At the r2SCAN level, BaSrPdAl (space group R3m, No. 160) shows a unit cell volume (hexagonal axes) of 443.1 Å³ and a number of atoms in the cell of 12.